First-principles data

Calculations on the zinc manganese oxide Zn3MnO4 [Pmn21] with r2SCAN+U yield a magnetic moment of 0.62 Bohr magnetons per atom.
Calculations on N on S's site in Cd4Te3S [Pmm2] with r2SCAN+rVV10 with HSE06 band edges yield an E(0/−) - E_VBM of 0.04 eV and an E_CBM - E(0/−) of 1.31 eV.
With r2SCAN+rVV10, we obtain for the sodium calcium indium bromide NaCaInBr6 [P-31c] an effective mass of electrons in the (001) plane of 0.70 m_e and a m_e* along c of 0.75 m_e.
Calculations on Ca2AlTaO6 [P21/c] (at 300 K) with DFT-r2SCAN yield an intragrain lattice thermal conductivity along a for a grain size of 100 nm of 4.6 W m-1 K-1, an intragrain lattice thermal conductivity along b for a grain size of 100 nm of 4.4 W m-1 K-1 and an intragranular κ_lat along the c axis (grain size 100 nm) of 4.5 W m-1 K-1.
With r2SCAN+rVV10, we obtain for AlSb (100) [F-43m] deposited on ZnAl2Te4 (100) [I-4] a work of separation of 1.22 J/m², a shortest interatomic distance across the interface of 2.54 Å and a dipole potential step across the interface of -0.53 eV.
Calculations on beta-Ga2Se3 [Cc] with PBEsol+D3 yield a computed VBM–CBM gap of 1.02 eV. Experimentally, it has a band gap of 1.96 eV (β, 300 K, indirect, electroabsorption).
Calculations on SiP2O7 [P63/m] with DFT-r2SCAN (remark: has imaginary modes) yield a wavenumber of the most imaginary phonon mode of -37 cm⁻¹, a highest lattice vibrational frequency of 1297 cm⁻¹ and a frequency of the highest longitudinal optical (LO) mode at the Γ point of 1292 cm⁻¹.
With DFT-r2SCAN, we obtain for BaSrAg2In2 [P-3m1] an electric field gradient V_zz at In of 13.5 ×10²¹ V/m², an asymmetry parameter of the electric field gradient at In of 0.00, a magnitude of the In quadrupole coupling constant of 252 MHz and a highest zero-field quadrupole resonance frequency of the In nuclei of 42.1 MHz.
With DFT-r2SCAN, we obtain for the magnesium gallium nitride MgGaN [P4/nmm] (300 K) (remark: metallic, and in good metals electrons carry most of the heat; the lattice part leaves out scattering by electrons, so may be too high) a phononic part of the thermal conductivity for heat flow along the crystallographic a axis of 10 W m-1 K-1, a lattice contribution to the b-axis thermal conductivity of 10 W m-1 K-1 and a c-axis lattice thermal conductivity of 8.3 W m-1 K-1.
Calculations on the cesium cadmium fluoride Cs3Cd2F7 [I4/mmm] with optB86b-vdW yield a theoretical density of 5.27 g cm⁻³ and a signed distance to the hull of all other phases (positive above) of 0 meV/atom.
Calculations on Dy_{Sb} in Sb2Te3 [C2/m] (most favourable growth environment for this defect, position 4i, (x, y, z) = (0.24, 0, 0.68)) with r2SCAN+rVV10 with HSE06 band edges yield a formation energy in the +2 charge state with the Fermi level at the valence band maximum of 0.19 eV, a formation energy in the 0 charge state with the Fermi level at the valence band maximum of 0.20 eV, a formation energy in the -1 charge state with the Fermi level at the valence band maximum of 1.08 eV and a formation energy in the -2 charge state with the Fermi level at the valence band maximum of 1.53 eV.
With MACE-MPA-0 (machine-learned potential), we obtain for the manganese rhodium chloride MnRhCl6 [C2] (remark: doubtful: it includes the strain energy of another functional's geometry) a formation energy from the elements of -0.90 eV/atom.